Calculated properties

We ran HSE06 on La4NiFe3O12 (space group P-1, #2) and found that its calculated energy gap for one spin direction is 3.07 eV.
When CuV4Te8 (space group F-43m, #216) is calculated with HSE06, the calculated energy gap for one spin direction is 0.87 eV.
We ran HSE06 on AgNi2Cl6 (space group P-31m, #162) and found that its calculated energy gap for one spin direction is 3.95 eV.
We ran HSE06 on 6H-BaCrO3 (space group P63/mmc, #194) and found that its calculated energy gap for one spin direction is 3.15 eV.